Simulation summary

ZrErSbO5 (P-1, No. 2)
functional: DFT-r2SCAN
unit cell volume (Z = 4): 459.8 Å³

beta-YF3-type GdF3
functional: SevenNet-l3i5 (machine-learned potential)
unit cell volume (Z = 4): 208.9 Å³
volume per atom: 13.06 Å³

AgLi5O2S (P4/mmm, No. 123)
functional: optB88-vdW
conventional cell volume (9 atoms): 122.5 Å³
volume per atom: 13.62 Å³

PtRh (R-3m, No. 166)
functional: PET-MAD-S 1.6 (machine-learned potential)
unit cell volume (hexagonal axes, 6 atoms): 87.35 Å³

Ba2RuRhGe2 (P-4m2)
functional: r2SCAN+rVV10
unit cell volume (Z = 1): 155.6 Å³

fluorite-type YbF2
functional: r2SCAN+rVV10
unit cell volume (12 atoms): 168.0 Å³

Tl2Sb2TeSe2S (P-1, No. 2)
functional: vdW-DF-cx
unit-cell volume (16 atoms): 471.8 Å³
volume per atom: 29.49 Å³

TiCo2Ni (I-4m2)
functional: SevenNet-l3i5 (machine-learned potential)
volume of the conventional unit cell (Z = 2): 92.48 Å³

Hf6NO (P-3, No. 147)
functional: MACE-MPA-0 (machine-learned potential)
unit-cell volume (Z = 3): 414.4 Å³

Ca4SbAsI2 (P2/m, No. 10)
functional: r2SCAN+rVV10
unit cell volume: 258.4 Å³
number of atoms in the cell: 8

Mg2IrIn (P63/mmc)
functional: DFT-r2SCAN
volume of the conventional unit cell (8 atoms): 153.4 Å³
volume per atom: 19.18 Å³

Au2La3RbO6 (R-3m, No. 166)
functional: DFT-HSE06
cell volume V (hexagonal axes): 701.3 Å³
number of atoms in the cell: 36